Compound & Space group & Case & Functional & Remark & Result \\
\hline
rhombohedral Ti9AlMg2N12 & R3m & - & DFT-r2SCAN & - & minimum plasma energy over polarizations 0.15 eV; principal plasma energy ratio ħω_p,mid/ħω_p,max 1; α_sol (flat surface) 41 %; daylight transmittance at a film thickness of 10 nm 77 %; plasmonic figure of merit −ε′/ε″ at 633 nm 0.98; reflectance at 633 nm 48 % \\
BaGe/6H-SiC (000-1) stack & - & - & r2SCAN with HSE06 band edges & this method failed its lab check & electron Schottky barrier 2.44 eV; hole Schottky barrier 0.47 eV \\
TiNb4 & Fmmm & (111) surface, ending in half a plane of Ti over Nb & DFT-r2SCAN & - & surface energy σ 2.4 J/m² \\
monoclinic Hf2MnIn2S6 & C2/m & - & DFT-PBEsol & - & maximum spin magnetic moment on a single atom 4.023 μB \\
monoclinic Ti3Pb2O8 & C2/m & titanium-site vacancy (VTi), lattice site 4h, frac. coords 0 0.26 0.5, in the growth limit where the defect forms most readily & r2SCAN+rVV10 with HSE06 band edges & further charges may be stable & formation energy ΔE_f with the Fermi level at the center of the bandgap -0.08 eV \\
HoBi2O4Cl & P4/mmm & - & DFT-r2SCAN & - & electric field gradient V_zz at Bi -26.2 ×10²¹ V/m²; asymmetry parameter of the electric field gradient at Bi 0.00; magnitude of the Bi quadrupole coupling constant 267 MHz; highest Bi NQR frequency 44.6 MHz; electric field gradient V_zz at O 6.39 ×10²¹ V/m²; asymmetry parameter of the electric field gradient at O 0.96 \\
orthorhombic BeSiAsP & I212121 & holes in the valence band & HSE06 + SOC & - & (PF/τ)_max (300 K, abs(S) ≥ 100 μV/K) 10 ×10¹⁰ W/(m K² s) \\
Mg30CrTiO32 & P4/mmm & - & r2SCAN+U & - & splitting between the top valence band and the next same-spin band 0.00 eV; depth of the opposite-spin valence-band top below the VBM 0.05 eV \\
monoclinic GeSi2O6 & C2/c & at T = 300 K & DFT-r2SCAN & - & κ-weighted median phonon speed 3.0 km/s \\
rhombohedral AlLiC (0001) surface & R-3m & - & DFT-r2SCAN & - & valence band maximum below the vacuum level 2.6 eV \\
C16 copper dialuminide & - & - & DFT-r2SCAN & - & superconducting transition temperature for μ* = 0.10 1.0 K; superconducting transition temperature for μ* = 0.16 0.14 K \\
orthorhombic Fe3Cr & Cmmm & - & DFT-r2SCAN & - & position of the reflectivity dip 490 nm; reflectance at the dip 56 % \\